When LaAg2Sn (Fm-3m) is calculated with r2SCAN meta-GGA (remark: metallic, and in good metals electrons carry most of the heat), the bulk-to-shear modulus ratio is 3.84, the longitudinal sound velocity v_L is 3.43 km s⁻¹, the transverse sound velocity is 1.51 km s⁻¹, the average speed of sound is 1.70 km s⁻¹, the θ_D is 177 K and the κ_L,min is 0.44 W/(m K).
When tetragonal MgAg12In3 (P4/mmm) is calculated with r2SCAN meta-GGA (remark: metallic, and in good metals electrons carry most of the heat), the bulk-to-shear modulus ratio is 3.83, the longitudinal sound velocity v_L is 3.60 km s⁻¹, the transverse sound velocity is 1.58 km s⁻¹, the average speed of sound is 1.79 km s⁻¹, the θ_D is 203 K and the κ_L,min is 0.55 W/(m K).
We ran r2SCAN meta-GGA on tetragonal Y2ScPd9 (P4/mmm) (remark: metallic, and in good metals electrons carry most of the heat) and found that its bulk-to-shear modulus ratio is 2.48, its longitudinal sound velocity v_L is 4.75 km s⁻¹, its transverse sound velocity is 2.43 km s⁻¹, its average speed of sound is 2.72 km s⁻¹, its θ_D is 317 K and its κ_L,min is 0.82 W/(m K).
We ran r2SCAN meta-GGA on tetragonal Fe3Ir (P4/mmm) (remark: metallic, and in good metals electrons carry most of the heat) and found that its bulk-to-shear modulus ratio is 2.10, its longitudinal sound velocity v_L is 5.52 km s⁻¹, its transverse sound velocity is 2.98 km s⁻¹, its average speed of sound is 3.32 km s⁻¹, its θ_D is 424 K and its κ_L,min is 1.2 W/(m K).
We ran r2SCAN meta-GGA on LaZnIn (P63/mmc) (remark: metallic, and in good metals electrons carry most of the heat) and found that its bulk-to-shear modulus ratio is 2.48, its longitudinal sound velocity v_L is 3.56 km s⁻¹, its transverse sound velocity is 1.82 km s⁻¹, its average speed of sound is 2.04 km s⁻¹, its θ_D is 207 K and its κ_L,min is 0.47 W/(m K).
We ran r2SCAN meta-GGA on tetragonal IrCuAu (P4/nmm) (remark: metallic, and in good metals electrons carry most of the heat) and found that its bulk-to-shear modulus ratio is 3.22, its longitudinal sound velocity v_L is 4.03 km s⁻¹, its transverse sound velocity is 1.89 km s⁻¹, its average speed of sound is 2.13 km s⁻¹, its θ_D is 260 K and its κ_L,min is 0.73 W/(m K).
We ran r2SCAN meta-GGA on cubic Fr2AgInF6 (Fm-3m) and found that its bulk-to-shear modulus ratio is 3.42, its longitudinal sound velocity v_L is 3.10 km s⁻¹, its transverse sound velocity is 1.42 km s⁻¹, its average speed of sound is 1.60 km s⁻¹, its θ_D is 179 K and its κ_L,min is 0.46 W/(m K).
When BaSe (Pm-3m) is calculated with r2SCAN+rVV10, the bulk-to-shear modulus ratio is 1.96, the longitudinal sound velocity v_L is 3.62 km s⁻¹, the transverse sound velocity is 2.00 km s⁻¹, the average speed of sound is 2.23 km s⁻¹, the θ_D is 211 K and the κ_L,min is 0.43 W/(m K).
When tetragonal ordered Ba0.5Sr0.5S (P4/mmm) is calculated with r2SCAN+rVV10, the bulk-to-shear modulus ratio is 1.65, the longitudinal sound velocity v_L is 4.76 km s⁻¹, the transverse sound velocity is 2.76 km s⁻¹, the average speed of sound is 3.06 km s⁻¹, the θ_D is 293 K and the κ_L,min is 0.59 W/(m K).
We ran r2SCAN+rVV10 on rhombohedral Rb3AgS2 (R-3c) and found that its bulk-to-shear modulus ratio is 2.88, its longitudinal sound velocity v_L is 3.00 km s⁻¹, its transverse sound velocity is 1.46 km s⁻¹, its average speed of sound is 1.64 km s⁻¹, its θ_D is 149 K and its κ_L,min is 0.31 W/(m K).
When C8H8N2Br2 (C2/m) is calculated with r2SCAN+rVV10, the bulk-to-shear modulus ratio is 1.89, the longitudinal sound velocity v_L is 3.14 km s⁻¹, the transverse sound velocity is 1.75 km s⁻¹, the average speed of sound is 1.95 km s⁻¹, the θ_D is 256 K and the κ_L,min is 0.72 W/(m K).
We ran r2SCAN meta-GGA on tetragonal Zr10RhSb5 (I422) (remark: metallic, and in good metals electrons carry most of the heat) and found that its bulk-to-shear modulus ratio is 2.20, its longitudinal sound velocity v_L is 5.04 km s⁻¹, its transverse sound velocity is 2.68 km s⁻¹, its average speed of sound is 3.00 km s⁻¹, its θ_D is 320 K and its κ_L,min is 0.74 W/(m K).
When Ba2AlRuO6 (Fm-3m) is calculated with r2SCAN meta-GGA, the bulk-to-shear modulus ratio is 1.69, the longitudinal sound velocity v_L is 6.82 km s⁻¹, the transverse sound velocity is 3.92 km s⁻¹, the average speed of sound is 4.36 km s⁻¹, the θ_D is 562 K and the κ_L,min is 1.5 W/(m K).
When Sr2RhPt3Si4 (P-4m2) is calculated with r2SCAN meta-GGA (remark: metallic, and in good metals electrons carry most of the heat), the bulk-to-shear modulus ratio is 2.48, the longitudinal sound velocity v_L is 4.60 km s⁻¹, the transverse sound velocity is 2.35 km s⁻¹, the average speed of sound is 2.64 km s⁻¹, the θ_D is 299 K and the κ_L,min is 0.75 W/(m K).
We ran r2SCAN meta-GGA on tetragonal Y2ScAlC (P4/mmm) (remark: metallic, and in good metals electrons carry most of the heat) and found that its bulk-to-shear modulus ratio is 1.21, its longitudinal sound velocity v_L is 6.85 km s⁻¹, its transverse sound velocity is 4.30 km s⁻¹, its average speed of sound is 4.73 km s⁻¹, its θ_D is 505 K and its κ_L,min is 1.1 W/(m K).
When monoclinic SnIrS3 (P2_1/m) is calculated with r2SCAN+rVV10 (remark: metallic, and in good metals electrons carry most of the heat), the bulk-to-shear modulus ratio is 1.89, the longitudinal sound velocity v_L is 3.56 km s⁻¹, the transverse sound velocity is 1.98 km s⁻¹, the average speed of sound is 2.21 km s⁻¹, the θ_D is 241 K and the κ_L,min is 0.57 W/(m K).
We ran r2SCAN+rVV10 on tetragonal Ba2ZrSe4 (I4/mmm) and found that its bulk-to-shear modulus ratio is 2.05, its longitudinal sound velocity v_L is 4.12 km s⁻¹, its transverse sound velocity is 2.24 km s⁻¹, its average speed of sound is 2.50 km s⁻¹, its θ_D is 236 K and its κ_L,min is 0.48 W/(m K).
When triclinic C12H8IN3 (P-1) is calculated with r2SCAN+rVV10, the bulk-to-shear modulus ratio is 2.59, the longitudinal sound velocity v_L is 3.16 km s⁻¹, the transverse sound velocity is 1.59 km s⁻¹, the average speed of sound is 1.79 km s⁻¹, the θ_D is 240 K and the κ_L,min is 0.72 W/(m K).
We ran r2SCAN meta-GGA on tetragonal Mn2AgZn9 (P4/mmm) (remark: metallic, and in good metals electrons carry most of the heat) and found that its bulk-to-shear modulus ratio is 2.14, its longitudinal sound velocity v_L is 4.48 km s⁻¹, its transverse sound velocity is 2.40 km s⁻¹, its average speed of sound is 2.68 km s⁻¹, its θ_D is 330 K and its κ_L,min is 0.88 W/(m K).
We ran r2SCAN meta-GGA on V6AlGe (Pm-3) (remark: metallic, and in good metals electrons carry most of the heat) and found that its bulk-to-shear modulus ratio is 3.26, its longitudinal sound velocity v_L is 6.44 km s⁻¹, its transverse sound velocity is 3.01 km s⁻¹, its average speed of sound is 3.38 km s⁻¹, its θ_D is 423 K and its κ_L,min is 1.2 W/(m K).
We ran r2SCAN meta-GGA on tetragonal HfFeBC (P4/nmm) (remark: metallic, and in good metals electrons carry most of the heat) and found that its bulk-to-shear modulus ratio is 1.73, its longitudinal sound velocity v_L is 6.36 km s⁻¹, its transverse sound velocity is 3.63 km s⁻¹, its average speed of sound is 4.04 km s⁻¹, its θ_D is 548 K and its κ_L,min is 1.6 W/(m K).
When Mg3InGa2 (P4/mmm) is calculated with r2SCAN meta-GGA (remark: metallic, and in good metals electrons carry most of the heat), the bulk-to-shear modulus ratio is 2.38, the longitudinal sound velocity v_L is 4.19 km s⁻¹, the transverse sound velocity is 2.18 km s⁻¹, the average speed of sound is 2.44 km s⁻¹, the θ_D is 267 K and the κ_L,min is 0.65 W/(m K).
When CsSnBi (P63mc) is calculated with r2SCAN+rVV10, the bulk-to-shear modulus ratio is 1.84, the longitudinal sound velocity v_L is 2.55 km s⁻¹, the transverse sound velocity is 1.43 km s⁻¹, the average speed of sound is 1.59 km s⁻¹, the θ_D is 136 K and the κ_L,min is 0.25 W/(m K).
We ran r2SCAN meta-GGA on cubic Cu4AgSb (F-43m) (remark: metallic, and in good metals electrons carry most of the heat) and found that its bulk-to-shear modulus ratio is 2.54, its longitudinal sound velocity v_L is 4.45 km s⁻¹, its transverse sound velocity is 2.26 km s⁻¹, its average speed of sound is 2.53 km s⁻¹, its θ_D is 310 K and its κ_L,min is 0.84 W/(m K).
When Nb2VPt (P42/mmc) is calculated with r2SCAN meta-GGA (remark: metallic, and in good metals electrons carry most of the heat), the bulk-to-shear modulus ratio is 2.04, the longitudinal sound velocity v_L is 5.52 km s⁻¹, the transverse sound velocity is 3.00 km s⁻¹, the average speed of sound is 3.35 km s⁻¹, the θ_D is 393 K and the κ_L,min is 0.99 W/(m K).
When cubic CuSnBi (F-43m) is calculated with r2SCAN meta-GGA (remark: metallic, and in good metals electrons carry most of the heat), the bulk-to-shear modulus ratio is 7.34, the longitudinal sound velocity v_L is 2.98 km s⁻¹, the transverse sound velocity is 1.01 km s⁻¹, the average speed of sound is 1.15 km s⁻¹, the θ_D is 118 K and the κ_L,min is 0.33 W/(m K).
When Mg14CoVO16 (Pmmm) is calculated with r2SCAN+U, the bulk-to-shear modulus ratio is 1.32, the longitudinal sound velocity v_L is 9.34 km s⁻¹, the transverse sound velocity is 5.74 km s⁻¹, the average speed of sound is 6.33 km s⁻¹, the θ_D is 894 K and the κ_L,min is 2.6 W/(m K).
We ran r2SCAN meta-GGA on Nb4Ru5Zn (P4/mmm) (remark: metallic, and in good metals electrons carry most of the heat) and found that its bulk-to-shear modulus ratio is 4.20, its longitudinal sound velocity v_L is 5.46 km s⁻¹, its transverse sound velocity is 2.32 km s⁻¹, its average speed of sound is 2.63 km s⁻¹, its θ_D is 315 K and its κ_L,min is 0.91 W/(m K).
When hexagonal LiBrO4·3H2O (P6_3mc) is calculated with r2SCAN+rVV10, the bulk-to-shear modulus ratio is 1.73, the longitudinal sound velocity v_L is 4.40 km s⁻¹, the transverse sound velocity is 2.52 km s⁻¹, the average speed of sound is 2.80 km s⁻¹, the θ_D is 398 K and the κ_L,min is 1.2 W/(m K).
We ran r2SCAN meta-GGA on monoclinic Sc3Cu4Ga7 (C2/m) (remark: metallic, and in good metals electrons carry most of the heat) and found that its bulk-to-shear modulus ratio is 1.71, its longitudinal sound velocity v_L is 5.34 km s⁻¹, its transverse sound velocity is 3.06 km s⁻¹, its average speed of sound is 3.40 km s⁻¹, its θ_D is 404 K and its κ_L,min is 1.0 W/(m K).
We ran r2SCAN meta-GGA on tetragonal Y2RhIr3Ga4 (P-4m2) (remark: metallic, and in good metals electrons carry most of the heat) and found that its bulk-to-shear modulus ratio is 4.87, its longitudinal sound velocity v_L is 4.27 km s⁻¹, its transverse sound velocity is 1.72 km s⁻¹, its average speed of sound is 1.94 km s⁻¹, its θ_D is 221 K and its κ_L,min is 0.63 W/(m K).
We ran r2SCAN meta-GGA on orthorhombic BaSrZr2O6 (Cmmm) and found that its bulk-to-shear modulus ratio is 1.64, its longitudinal sound velocity v_L is 7.02 km s⁻¹, its transverse sound velocity is 4.07 km s⁻¹, its average speed of sound is 4.52 km s⁻¹, its θ_D is 552 K and its κ_L,min is 1.4 W/(m K).